Calculations on Cs$_{5}$AuCl$_{4}$ [I4/mmm] with PET-OMat-S (machine-learned potential) yield a volume of the unit cell of 913.1 Å³ and a number of atoms in the cell of 20.